We ran DFT (r2SCAN) on magnesium iron boride (MgFeB₁₄) (#74) and found that its largest spin moment within a sphere is 2.74 μB and its best other order less best altermagnet is -15 meV per magnetic atom.